Computed values

rhombohedral LiAsF6 (R-3); r²SCAN; F_vib(50 K) 65 meV per atom; F_vib(100 K) 63 meV per atom; F_vib(200 K) 52 meV per atom; F_vib(298 K) 34 meV per atom; F_vib(600 K) -57 meV per atom; F_vib(1000 K) -233 meV per atom
orthorhombic GaTeCl (Pnnm); r2SCAN+rVV10; F_vib(50 K) 26 meV per atom; F_vib(100 K) 21 meV per atom; F_vib(200 K) -4 meV per atom; F_vib(298 K) -39 meV per atom; F_vib(600 K) -190 meV per atom; F_vib(1000 K) -450 meV per atom